Computed values

r²SCAN predicts that TiZrPb₂O₆ in P4mm, no. 99 has a hole Fröhlich coupling constant of 2.33, a stabilisation energy of the hole polaron of 123 meV, a hole polaron effective mass of 0.93 m₀ and an average LO phonon energy of 52 meV.
r²SCAN gives SrNb5Se8 in C2/m a bulk modulus K of 85 GPa.
r2SCAN+U gives a substitutionally disordered alloy of LaTi₀.₈₇₅V₀.₁₂₅O₃ in P2₁/c, no. 14 a volume of 12.6 Å^3/atom.
r²SCAN gives AuRhLa₂ in Amm2, no. 38 a DOS at the Fermi level of 0.60 per eV per atom.
r2SCAN+rVV10 predicts that SnZnSr₂N in P2₁/m, no. 11 has an EFG tensor eigenvalue V_zz for Zn of -13.6 ×10²¹ V/m², an EFG asymmetry parameter η at the Zn site of 0.51, a Zn quadrupolar coupling magnitude of 40.2 MHz, a highest Zn NQR frequency of 11.5 MHz, an EFG tensor eigenvalue V_zz for Sn of 28.8 ×10²¹ V/m² and an EFG asymmetry parameter η at the Sn site of 0.25.
HSE06 + spin-orbit coupling predicts that NbO2 in P21/c has an intrinsic Seebeck coefficient at 600 K with DOS scattering of -920 μV/K and an intrinsic Seebeck coefficient at 900 K with DOS scattering of -642 μV/K.
r2SCAN+rVV10 gives trigonal MgBe₂N₂(0001)/K2NiF4-type Ba₂ZrS₄(001) a work of separation per unit area of 0.481 J m-2, a shortest nearest-neighbor distance across the interface of 2.34 Å and a dipole-induced potential shift at the interface of 0.353 eV.
HSE06 + spin-orbit coupling gives ScAuBaSe₃ in P2₁/m, no. 11 an intrinsic Seebeck coefficient at 600 K with DOS scattering of -41 μV/K and an intrinsic Seebeck coefficient at 900 K with DOS scattering of -148 μV/K.
r²SCAN predicts that Ga₂CoTi in Cmcm, no. 63 has a Co quadrupolar coupling magnitude of 22.4 MHz, a highest Co NQR frequency of 4.72 MHz, an EFG tensor eigenvalue V_zz for Ga of 5.25 ×10²¹ V/m², an EFG asymmetry parameter η at the Ga site of 0.23, a Ga quadrupolar coupling magnitude of 21.7 MHz and a highest Ga NQR frequency of 10.9 MHz.
r2SCAN+U predicts that IrCoF₆ in R-3, no. 148 has an average frequency weighted by the Co partial VDOS of 216 cm^-1, an average frequency weighted by the Ir partial VDOS of 194 cm^-1 and an average frequency weighted by the F partial VDOS of 330 cm^-1.
r2SCAN+rVV10 gives orthorhombic Ag₂GeS₃(100)/orthorhombic BaB₂Se₆(001) a work of separation per unit area of 0.245 J m-2, a shortest nearest-neighbor distance across the interface of 3.25 Å and a dipole-induced potential shift at the interface of 0.170 eV.
r²SCAN gives In₆Pd₄Ca in I-42m, no. 121 an average Bader volume of Ca of 15.3 Å³, an average Bader volume of Pd of 21.7 Å³ and an average Bader volume of In of 23.5 Å³.
r2SCAN+rVV10 gives the neutral chlorine vacancy (VCl) in Pb₄(CO₃)Cl₆·H₂O in P2₁/m, no. 11 (site 2e at 0.76 0.25 0.1, Cl-rich) an energy of formation of 3.42 eV.
r2SCAN+U and HSE06 gives MnZnSiO₄ in Cmcm, no. 63 a frequency of the most intense IR-active phonon of 914 cm^-1, an infrared intensity I_IR of the strongest IR-active phonon of 911 km/mol, a total IR intensity of 4471 km/mol and a highest polar longitudinal optical phonon frequency of 1020 cm^-1.
r²SCAN gives CaAg₂C₂O₆ in R-3, no. 148 an energy above the convex hull of 27 meV/atom, a crystal binding energy relative to isolated atoms of 5.19 eV per atom and a mass per unit volume of 4.54 g cm⁻³.
r2SCAN+rVV10 with HSE06 band edges gives oxygen-site fluorine (FO) in PdI₂O₆ in Pbca, no. 61 (site 8c at 0.24 0.72 0.29, in equilibrium with the phases into which the crystal would decompose) an E_form (E_F at midgap) of 1.00 eV.
r²SCAN predicts that PdRb₂F₆ in P6₃mc, no. 186 has a formation energy from the elements of -2.34 eV per atom.
r²SCAN predicts that ZrY₅ in Amm2, no. 38 has an Y 4d partial density of states at the Fermi level per eV per Y atom of 0.95 and a Zr 4d partial density of states at the Fermi level per eV per Zr atom of 1.44.
r2SCAN+rVV10 predicts that Eu₂SI₂ in R-3m, no. 166 has an energy above the convex hull of 44 meV/atom, a crystal binding energy relative to isolated atoms of 4.22 eV per atom, a mass per unit volume of 5.67 g cm⁻³ and a formation energy per atom including spin-orbit coupling of -2.056 eV per atom.
r²SCAN gives VTiGe in I4/mmm, no. 139 a formation energy from the elements of -0.64 eV per atom.
r2SCAN shifted to the HSE06 gap gives Rb3KTl2F6 in C2/m a n_∞ of 1.64, an electronic dielectric constant of 2.68, a RI at 589 nm of 1.66, a Δn(λ → ∞) of 0.009, a refractive-index anisotropy at 589 nm of 0.011 and an Abbe value of 33.
PET-OMAD-S (machine-learned potential) predicts that SnSi₆C₇ in I-4m2, no. 119 has a bulk modulus K of 201 GPa.
r2SCAN+rVV10 gives ScNaCl₄ in Pbcn, no. 60 a ΔE(VB1–VB2) of 0.00 eV.
r²SCAN gives Pt₂Nb₃Ti₃ in R32, no. 155 a stiffness matrix element C11 of 321 GPa, a stiffness matrix element C12 of 128 GPa, a stiffness matrix element C13 of 143 GPa, a stiffness matrix element C33 of 308 GPa, a stiffness matrix element C44 of 113 GPa and a stiffness matrix element C14 of 22.9 GPa.